With r²SCAN with spin–orbit coupling, we obtain for holes in Ba6BiP3 [P21/m] (remark: The undoped crystal's own electrons and holes change the coefficient by 10 μV/K or more up to 10¹⁸ per cm³ at 600 K and up to 10¹⁹ at 900 K, and the second set's often at heavier doping and lower temperature too. Those values hang on the gap, and on giving electrons and holes the same relaxation time. r2SCAN usually makes a gap too narrow. HSE06 gives these bands a gap of 0.78 eV) a Seebeck coefficient at 300 K and a carrier concentration of 1e+18 cm⁻³ of 490 μV K⁻¹, a Seebeck coefficient at 300 K and a carrier concentration of 1e+19 cm⁻³ of 295 μV K⁻¹ and a Seebeck coefficient at 300 K and a carrier concentration of 1e+20 cm⁻³ of 121 μV K⁻¹.

Calculations on Pd$_2$MnSi [Cmcm] with r²SCAN yield a plasma frequency of 4.65 eV, a Fermi-surface rms average of v$_F$ of 6.83 ×10⁵ m/s, a ρλ of 16.9 ×10⁻¹⁶ Ω m², a lowest plasma frequency ω$_p$ of 3.85 eV, a maximum Drude plasma frequency of 5.64 eV and a ρ × λ (best axis) of 11.4 ×10⁻¹⁶ Ω m².